r2SCAN + SOC run on Ni8Pt in I4/mmm finished: magneto-crystalline anisotropy energy density K_MCA = -0.97 MJ/m³, MAE = -0.076 meV per magnetic atom, spin magnetization = 0.73 T
r2SCAN run on Pt3InGa2 in P21/m finished: ε1 at 633 nm = -0.38, imaginary part of the relative permittivity at 633 nm = 17
r2SCAN run on Pd2TiSb in P4/mmm finished: modulus of elasticity in shear = 50.5 GPa, Young's modulus E = 137 GPa, Poisson's ratio ν = 0.35, density = 9.53 g cm⁻³, bulk modulus = 155 GPa, universal elastic anisotropy index = 0.57
r2SCAN run on Pd3AsS5 in P212121, (001) face finished: meta-GGA (r2SCAN) adsorption energy for *S = 0.53 eV, energy of adsorption of SH (r²SCAN meta-GGA) = -0.42 eV, r²SCAN adsorption energy difference ΔE_S − ΔE_SH = 0.95 eV
r2SCAN+rVV10 run on Cs3Cr2Se4 in C2/c finished: DOS at the Fermi level = 0.23 per eV per atom
HSE06 run on stannite Cu2ZnSiTe4, silicon vacancy finished: ε(2-/3-) − Ev = 0.88 eV, Ec − ε(2-/3-) = 0.26 eV
r2SCAN+rVV10 with HSE06 band edges run on InP(111)B/rhombohedral MoS2(0001) interface finished: VBM of the film relative to the substrate = 0.82 eV, CBM of the film relative to the substrate = 0.79 eV
r2SCAN run on IrRh2CoAl4 in R-3m, (11-20) face, film thickness 10.4 Å finished: theoretical E_gap = 0.00 eV
RPA+ on HSE06's orbitals run on ZnSe (zinc monoselenide), tantalum hopping between interstitial positions, +2 charge state, unpaired electrons: 3 (remark: If the spin changes on the way, to 1 unpaired electrons, the barrier in r2SCAN could be as low as 1.30 eV; this method missed its lab check) finished: energy barrier for migration in three dimensions = 1.81 eV
r2SCAN+rVV10 with HSE06 band edges run on CdSnSbP in Cc, nickel replacing tin finished: ε(0/1-) − Ev = 0.28 eV, Ec − ε(0/1-) = 0.31 eV
r2SCAN run on NaUP3O11 in P21/c, (010) face, outermost layer Na (out of NaO), subsurface O (out of NaO), 2 O, O, O, P, PO, O, U, PO, 2 O, O, O, 2 O, PO, U, O, PO, P, O, O, 2 O, NaO, NaO and 2 O, from the bulk band edges finished: surface electron affinity = 3.99 eV
r2SCAN run on Sr4Rh2TiO9 in P321 finished: modulus of elasticity in shear = 56.8 GPa, Young's modulus E = 147 GPa, Poisson's ratio ν = 0.29, density = 5.78 g cm⁻³, bulk modulus = 115 GPa, universal elastic anisotropy index = 0.29